Simulation summary

Formula & Symmetry & System & Method & Remark & Result \\
\hline
orthorhombic Au$_2$RhBa$_5$ (010) & Pbam & 13.4 Å film & DFT (r2SCAN) & - & DOS within ~0.2 eV of E$_F$ 0.796 states/eV per atom \\
Tl3Nd2DyS6 & C2/m & - & r²SCAN+rVV10 shifted to the HSE06 gap & - & long-wavelength refractive index 2.59; electronic contribution to the dielectric constant 6.70; refractive index at a wavelength of 589 nm 2.78; birefringence Δn at long wavelengths 0.043; Δn(589 nm) 0.055; photon energy at which the direct absorption coefficient reaches 1 μm⁻¹ 3.01 eV \\
trigonal Ga$_3$Co$_2$ & P$\bar{3}$m1 & - & DFT (r2SCAN) & - & shear elastic modulus 76 GPa; Young's modulus (Y) 193 GPa \\
CaZrTeO6 & P-31c & holes & r²SCAN with spin–orbit coupling & The holes are so heavy that they may hop rather than move in bands, which the calculation assumes & Seebeck coefficient α for a doping density of 1e+18/cm³ at 300 K 823 μV K⁻¹; Seebeck coefficient α for a doping density of 1e+19/cm³ at 300 K 625 μV K⁻¹; Seebeck coefficient α for a doping density of 1e+20/cm³ at 300 K 426 μV K⁻¹; Seebeck coefficient α for a doping density of 1e+21/cm³ at 300 K 229 μV K⁻¹ \\
1T-Nb$_2$CS$_2$ & - & - & DFT (r2SCAN) & - & ħω_p,a 4.7 eV; ħω_p,c 0.86 eV \\
tetragonal Co$_5$HfSc$_4$ & P4/mmm & - & DFT (r2SCAN) & - & mean ε2 over 800–2500 nm (interband only, no Drude term) 16 \\
monoclinic CoSr$_2$Ge$_2$O$_7$ & C2/c & - & r²SCAN+U & - & heat of formation -2.36 eV/atom \\
orthorhombic SnSr$_2$S$_5$ & P2$_1$2$_1$2 & - & DFT (r2SCAN) & - & V$_{zz}$ at the Sn nucleus -15.7 ×10²¹ V/m²; asymmetry parameter of the electric field gradient at Sn 0.35 \\
triclinic W$_2$MgLi$_2$O$_8$ & P$\bar{1}$ & - & hybrid DFT (HSE06) & - & calculated direct band gap 5.29 eV; calculated electronic band gap E$_g$ with SOC included 5.14 eV; calculated SOC-corrected minimum direct gap 5.26 eV \\
tetragonal HfTi$_3$CN$_3$ & P4/mmm & - & DFT-PBEsol & - & heat of formation -1.64 eV/atom \\
BaAuCuGe2 & I-4m2 & - & DFT (r2SCAN) & - & out-of-plane (c-axis) ρλ product 12.99 10⁻¹⁶ Ω m² \\
monoclinic AgCu$_3$ & C2/m & - & DFT (r2SCAN) & - & product of resistivity and electron mean free path along the least favourable axis 8.45 ×10⁻¹⁶ Ω m² \\